Calculated properties

Within r2SCAN + spin-orbit coupling, Sb2S3 (antimony(III) sulfide) (space group P21/c) is found to have an undoped Seebeck coefficient at 900 K in the density-of-states scattering model of -478 μV K⁻¹.